Calculated properties

With DFT-LDA, we obtain for PbSnTe2 [P-1] (P-1 order) (remark: doubtful: it includes the strain energy of another functional's geometry) a relative energy E_rel (reference: C2/m ordering) of 0.965 meV per atom.